Simulation summary

| Compound | Symmetry | Functional | Conventional cell volume (Z = 2) [Å³] |
|---|---|---|---|
| Ga2BNAs2 | Cm | PET-OMat-S (machine-learned potential) | 194.1 |